Computed values

Q: What does r²SCAN give for the (100) facet of orthorhombic Cr₂ThB₆ in No. 71 (outermost layer Cr2ThB6, subsurface Cr2ThB6)?
A: The work function Φ is 4.26 eV.

Task: estimate the r²SCAN result for rhombohedral Ag₃BO₃ in No. 167.
Answer: B_0 79 GPa

Task: estimate the r2SCAN+rVV10 result for hexagonal SnS in No. 186 (remark: without LO-TO splitting).
Answer: highest Γ-point phonon frequency 293 cm^-1

Task: estimate the PET-OMat-S (machine-learned potential) result for tetragonal Pd₃NiPt₄Si₄ in No. 121.
Answer: lowest Γ-point phonon frequency excluding acoustic modes (imaginary reported as negative) 51.73 cm^-1

Task: estimate the r²SCAN result for AgAl3As2Se2 in P-4m2.
Answer: elastic constant C11 118 GPa, elastic constant C12 28.7 GPa, elastic constant C13 52.0 GPa, elastic constant C33 95.2 GPa, elastic constant C44 28.1 GPa and elastic constant C66 19.0 GPa

Q: What does r²SCAN give for orthorhombic Zn₂FeMn in No. 65?
A: The Mn magnetic moment is 3.45 Bohr magnetons, the Fe magnetic moment is 2.69 Bohr magnetons and the Zn magnetic moment is -0.09 Bohr magnetons.

Task: estimate the r²SCAN result for hexagonal EuKO₂ in No. 194.
Answer: opposite-spin valence band edge below the VBM 1.43 eV and opposite-spin CBM relative to the overall CBM 3.18 eV

Task: estimate the r2SCAN+rVV10 result for rhombohedral Rb₂BaSe₂O₆ in No. 166.
Answer: per-atom electron population of the occupied O(2p) states 5.1 and DOS-weighted average of E − E_VBM over occupied O 2p states -2.13 eV

Q: What does PBEsol give for InGaN2 in I-42d?
A: The E_f is -0.30 eV per atom.

Q: What does MACE-MPA-0 (machine-learned potential) give for tetragonal La₂Zn in No. 123?
A: The lowest Γ-point phonon frequency excluding acoustic modes (imaginary reported as negative) is 44.99 cm^-1.

Task: estimate the r2SCAN with HSE06 band edges result for a Pbᵢ center in orthorhombic ZrPbO₃ in No. 55 (in the growth environment that most promotes this defect).
Answer: formation energy in the -3 charge state with the Fermi level at the valence band maximum 15.80 eV and formation energy in the -4 charge state with the Fermi level at the valence band maximum 18.98 eV

Q: What does r²SCAN give for monoclinic Cu₄Dy₄K₂S₉ in No. 12?
A: The electron effective mass m_e* along the b direction is 0.30 m₀ and the m_e*[100] is 1.0 m₀.